First-principles data

Task: estimate the DFT-PBEsol result for Cu3Ni2 (space group P-3m1, No. 164).
Answer: cell volume V 61.39 Å³, number of formula units Z 1 and volume per atom 12.28 Å³

Task: estimate the GAM result for Ag7In2Sn (space group Cm, No. 8).
Answer: cell volume 410.4 Å³ and number of formula units Z 2

Q: What does HSEsol+SOC give for Zr4CdGa (space group I422, No. 97)?
A: The unit cell volume is 250.2 Å³ and the number of atoms in the cell is 12.

Task: estimate the DFT-PBE result for cubic perovskite MgSnO3.
Answer: unit-cell volume 65.53 Å³ and number of formula units Z 1

Q: What does r²SCAN+U give for Fe2O3 (space group P-31c)?
A: The unit-cell volume (20 atoms) is 214.0 Å³.

Q: What does HSEsol give for LiSr4B3N6 (space group Im-3m)?
A: The volume of the conventional unit cell is 401.2 Å³ and the number of atoms in the cell is 28.

Task: estimate the PET-OMat-S (machine-learned potential) result for Y2Ni2In (space group Immm, No. 71).
Answer: volume of the unit cell 202.0 Å³ and number of formula units Z 2

Q: What does r²SCAN+rVV10 give for MgInAsTe (space group Pmn2_1, No. 31)?
A: The cell volume (8 atoms) is 244.3 Å³ and the volume per atom is 30.54 Å³.

Q: What does DFT-r2SCAN give for SnGe5Se5Te (space group P3m1, No. 156)?
A: The unit-cell volume (Z = 1) is 302.3 Å³.

Q: What does DFT-PBEsol give for Cd8Se3STe4 (space group P3m1, No. 156)?
A: The unit cell volume is 492.2 Å³ and the number of atoms in the cell is 16.

Task: estimate the revTPSS result for ordered PbS0.25Se0.75 (space group P4/mmm, No. 123).
Answer: cell volume (8 atoms) 226.9 Å³ and volume per atom 28.36 Å³

Q: What does DFT-r2SCAN give for Bi2WO6 (space group Pca2_1, No. 29)?
A: The unit cell volume is 499.3 Å³ and the number of atoms in the cell is 36.

Task: estimate the DFT-PBEsol result for PdRh2PtAg2 (space group C2/m).
Answer: volume of the conventional unit cell (Z = 4) 357.3 Å³ and volume per atom 14.89 Å³

Task: estimate the DFT (LDA) result for CdPbO2 (space group P4mm, No. 99).
Answer: conventional cell volume (12 atoms) 199.9 Å³ and volume per atom 16.66 Å³

Task: estimate the DFT-r2SCAN result for InNb6Te8 (space group P-3, No. 147).
Answer: volume of the unit cell (Z = 1) 371.4 Å³

Q: What does DFT-PBEsol give for bcc V?
A: The unit cell volume (2 atoms) is 26.14 Å³.

Task: estimate the DFT-PBE result for Zr4ZnGeC2 (space group P-6m2).
Answer: cell volume 135.5 Å³ and number of atoms in the cell 8

Q: What does WC give for NaLi2Zr3Rh3Sn3 (space group Imm2, No. 44)?
A: The cell volume V (24 atoms) is 409.3 Å³.

Task: estimate the BLYP result for MgZrIrAl (space group F-43m).
Answer: conventional cell volume (16 atoms) 279.3 Å³

Task: estimate the r²SCAN+rVV10+SOC result for NaYO2 (space group P6_3/mmc, No. 194).
Answer: volume of the conventional unit cell 110.8 Å³, number of formula units Z 2 and volume per atom 13.85 Å³

Task: estimate the PET-OMat-S (machine-learned potential) result for AgInSe2 (space group P4/mmm, No. 123).
Answer: volume of the unit cell (Z = 1) 91.92 Å³

Q: What does DFT-r2SCAN give for Na4FeOF4 (space group I4/mmm)?
A: The unit cell volume (20 atoms) is 227.8 Å³.

Q: What does DFT-PBEsol give for GaPO4 (space group I-4, No. 82)?
A: The unit cell volume is 180.8 Å³ and the number of atoms in the cell is 12.

Q: What does r²SCAN+U+rVV10 give for CsKTi2Br8 (space group P-1, No. 2)?
A: The unit cell volume is 435.2 Å³ and the number of formula units Z is 1.